Computed values

[DFT-r2SCAN] YMg2Si2 (space group P42/mnm, No. 136): magnetization M = 0.0 μB per atom
[DFT-PBEsol] Ra2AuTl (space group Pmma, No. 51): magnetization M = 0.0 μB per atom
[DFT-r2SCAN] BaAl2Si2O8 (space group R-3): magnetization M = 0.0 μB per atom
[HSE06+D3] GaSe (space group C2/m, No. 12): magnetization M = 0.0 μB per atom
[DFT-r2SCAN] AuInSiTe4 (space group I-4): magnetization M = 0.0 μB per atom
[r2SCAN+rVV10] Li3PrSb2 (space group P-3m1, No. 164) (remark: 4f moments left out): magnetization M = 0.0 μB per atom
[DFT-r2SCAN] Ba2CuTcO5 (space group Pmmm, No. 47): magnetization M = 0.0 μB per atom
[DFT-r2SCAN] Fe4CuP (space group P-3m1): magnetization M = 1.7 μB per atom
[r2SCAN+rVV10] Sr3SnS4 (space group R3m): magnetization M = 0.0 μB per atom
[r2SCAN+U+rVV10] KVBr3 (space group Imma, No. 74): magnetization M = 0.0 μB per atom
[r2SCAN+rVV10] CsAgP2 (space group Pcca, No. 54): magnetization M = 0.0 μB per atom
[DFT-PBEsol] La2TiGaO6 (space group P4/mmm, No. 123): magnetization M = 0.1 μB per atom
[rev-vdW-DF2] rhombohedral perovskite CsGeBr3: magnetization M = 0.0 μB per atom
[DFT-PBEsol] LaRh3ZnSi (space group P-6m2, No. 187): magnetization M = 0.0 μB per atom
[r2SCAN+U] Sr4Sn3VO12 (space group P21/c, No. 14): magnetization M = 0.0 μB per atom
[r2SCAN+U] YFeIrO6 (space group P312, No. 149): magnetization M = 0.0 μB per atom
[DFT-r2SCAN] Ta5SeS (space group I4mm, No. 107): magnetization M = 0.0 μB per atom
[DFT-r2SCAN] NaY(PO4)F (space group C2/m): magnetization M = 0.0 μB per atom
[DFT-r2SCAN] RbTaN2 (space group I-42d, No. 122): magnetization M = 0.0 μB per atom
[DFT-r2SCAN] CrRuRhSb (space group F-43m, No. 216): magnetization M = 1.0 μB per atom
[r2SCAN+rVV10] Tl2CaSnTe4 (space group I-42m, No. 121): magnetization M = 0.0 μB per atom
[DFT-r2SCAN] TlSeH (space group P21/m, No. 11): magnetization M = 0.0 μB per atom
[DFT-PBE] half-Heusler CrNiSb: magnetization M = 1.0 μB per atom
[r2SCAN+D4] P2NCl7 (space group C2/m): magnetization M = 0.0 μB per atom
[r2SCAN+rVV10] TlCuHfS3 (space group Cmcm, No. 63): magnetization M = 0.0 μB per atom
[DFT-r2SCAN] KCuP (space group P-6m2, No. 187): magnetization M = 0.0 μB per atom
[rev-vdW-DF2] GeIBr2 (space group C2/m, No. 12): magnetization M = 0.0 μB per atom
[DFT-r2SCAN] PuMo2O7 (space group Cmc21, No. 36) (remark: the magnetic order is undecided): magnetization M = 0.5 μB per atom
[r2SCAN+U] Ag2FeO4 (space group Fddd, No. 70): magnetization M = 0.6 μB per atom
[optB86b-vdW] orthorhombic PdS2 (space group Pbca, No. 61): magnetization M = 0.0 μB per atom
[DFT-r2SCAN] LiMgRu4Si2 (space group P4/mmm, No. 123): magnetization M = 0.0 μB per atom
[DFT-r2SCAN] SnS2 (space group I-42d, No. 122): magnetization M = 0.0 μB per atom